Simulation summary

compound, symmetry, functional, result
Ge₂Ru, Cmce, MACE-MPA-0 (machine-learned potential), cell volume (Z = 8) 399.8 Å³
F₉K₃Ni₂, P6₃/mmc, PBE+U, volume of the conventional unit cell 425.9 Å³; number of formula units Z 2
Ge₄NiPd₅, Pm, HSE, unit cell volume (Z = 1) 153.6 Å³
BaGa₄O₇, P6₃/m, r²SCAN, unit-cell volume (24 atoms) 306.4 Å³
CsKBaMnBr6, P3m1, GGA-PBEsol, conventional cell volume 388.4 Å³; number of atoms in the cell 10
Sc3ZrN3, Cm, GGA-PBEsol, cell volume V 183.3 Å³; number of atoms in the cell 14
Li2In2SiSe6, Cc, r²SCAN, cell volume 1139 Å³; number of atoms in the cell 44
ecandrewsite (zinc metatitanate), -, SevenNet-l3i5 (machine-learned potential), "volume of the unit cell (hexagonal axes, 30 atoms) 320.7 Å³"
Ag₂CuMgSc₄, Amm2, GGA-PBEsol, conventional cell volume 308.4 Å³; number of atoms in the cell 16
CCaRu, P4/nmm, PET-MAD-S 1.6 (machine-learned potential), unit cell volume 113.9 Å³; number of formula units Z 2; volume per atom 18.99 Å³
GaO₃Sc, R3c, SevenNet-0 (machine-learned potential), unit cell volume (hexagonal axes) 329.4 Å³; number of formula units Z 6
Li₅Zn₄, P3̄m1, MACE-MPA-0 (machine-learned potential), cell volume (9 atoms) 134.8 Å³
Hf₃N₄Zr, Pm3̄m, GGA-PBEsol, unit cell volume 91.88 Å³; number of formula units Z 1
F₈TaTl, P1̄, r2SCAN+rVV10, volume of the conventional unit cell 340.4 Å³; number of formula units Z 2; volume per atom 17.02 Å³
Cu₄Ni₅Pd₃Sn₄, Pmmm, HSE, unit-cell volume 224.1 Å³; number of formula units Z 1; volume per atom 14.01 Å³
Nb3Ni2Pt3, Immm, r²SCAN, unit cell volume (16 atoms) 237.0 Å³; volume per atom 14.81 Å³